First-principles data

r²SCAN+rVV10 run on Cu₂ZnGeTeS₃ [Cm] finished: aa component of the lattice thermal conductivity tensor at 300 K (BTE with r2SCAN force constants) = 7.91 W/mK, BTE-calculated b-direction phonon thermal conductivity κph at 300 K in r2SCAN = 6.10 W/mK, c-axis phonon thermal conductivity κph at T = 300 K (Boltzmann transport equation, r²SCAN meta-GGA) = 6.90 W/mK, phonon MFP at 50% of cumulative κL at 300 K from the Boltzmann transport equation with r2SCAN = 142.9 nm, isotopically pure average lattice thermal conductivity at 300 K (r2SCAN, BTE) = 6.97 W/mK, τ_4ph⁻¹/τ_tot⁻¹ for heat-carrying modes (r2SCAN-BTE, T = 300 K) = 13.8 %
r2SCAN meta-GGA run on CsPrS₂ [R3̄m] finished: aa component of the lattice thermal conductivity tensor at 300 K (BTE with r2SCAN force constants) = 3.32 W/mK, BTE-calculated b-direction phonon thermal conductivity κph at 300 K in r2SCAN = 3.32 W/mK, c-axis phonon thermal conductivity κph at T = 300 K (Boltzmann transport equation, r²SCAN meta-GGA) = 2.15 W/mK, phonon MFP at 50% of cumulative κL at 300 K from the Boltzmann transport equation with r2SCAN = 19.6 nm, isotopically pure average lattice thermal conductivity at 300 K (r2SCAN, BTE) = 2.94 W/mK, τ_4ph⁻¹/τ_tot⁻¹ for heat-carrying modes (r2SCAN-BTE, T = 300 K) = 11.9 %
r2SCAN meta-GGA run on MgB2C2 [Pnnm] finished: aa component of the lattice thermal conductivity tensor at 300 K (BTE with r2SCAN force constants) = 52.48 W/mK, BTE-calculated b-direction phonon thermal conductivity κph at 300 K in r2SCAN = 12.34 W/mK, c-axis phonon thermal conductivity κph at T = 300 K (Boltzmann transport equation, r²SCAN meta-GGA) = 82.01 W/mK, phonon MFP at 50% of cumulative κL at 300 K from the Boltzmann transport equation with r2SCAN = 21.6 nm, isotopically pure average lattice thermal conductivity at 300 K (r2SCAN, BTE) = 56.29 W/mK, τ_4ph⁻¹/τ_tot⁻¹ for heat-carrying modes (r2SCAN-BTE, T = 300 K) = 4.3 %
r2SCAN meta-GGA run on YTiNbO₆ [P2₁/c] finished: aa component of the lattice thermal conductivity tensor at 300 K (BTE with r2SCAN force constants) = 6.00 W/mK, BTE-calculated b-direction phonon thermal conductivity κph at 300 K in r2SCAN = 4.69 W/mK, c-axis phonon thermal conductivity κph at T = 300 K (Boltzmann transport equation, r²SCAN meta-GGA) = 3.56 W/mK, phonon MFP at 50% of cumulative κL at 300 K from the Boltzmann transport equation with r2SCAN = 28.8 nm, isotopically pure average lattice thermal conductivity at 300 K (r2SCAN, BTE) = 4.76 W/mK, τ_4ph⁻¹/τ_tot⁻¹ for heat-carrying modes (r2SCAN-BTE, T = 300 K) = 3.8 %